According to r2SCAN+U, rhombohedral V₄Mn₃Cs₄O₁₅ in R3 has a highest magnetic moment on any atom of 4.22 μ_B, a volume magnetization μ_0M of 0.00 T and a lowest energy among non-FM spin configurations, referenced to FM of -2 meV per magnetic atom.
According to a calculation of effective masses (r2SCAN on HSE06's structure, without spin-orbit coupling), Ga2GeSiS2 in P21/m has a mean hole effective mass m_h* of 0.35 m_e, an electron DOS mass of 0.25 m_e, an effective electron mass m_n* in the direction of lowest mass of 0.20 m_e, a maximum directional electron effective mass of 0.45 m_e, a CB to CB+1 separation ΔE at the CBM k-point of 0.60 eV and a density of states effective mass of holes m_dh of 1.00 m_e.
At the r2SCAN+U level, LuIG (Fe₅Lu₃O₁₂) shows a G of 77 GPa and an elastic modulus (E) of 201 GPa.
At the r²SCAN level, monoclinic SrB₂O₃F₂ in P2₁ shows a magnetic moment of 0.00 μB per atom.
According to GGA-PBEsol, antiperovskite InNi₃N has an electrical resistivity at 300 K of 32.1 μΩ cm.
According to r²SCAN, monoclinic GaInSe₂S in Cc has an electronic contribution to the dielectric constant of 6.42, a min ω_opt(Γ) of 48 1/cm and a highest zone-centre vibrational frequency including the LO shift of 344 1/cm.
According to rVV10, a 2D sheet of tetragonal SnSiTe in P4/nmm (2-layer-thick film) has a cleaving energy of 0.54 J m⁻².
At the r²SCAN level, NaCd3Sn in I4/mmm shows an average volume per atom of 24.7 Å3/atom.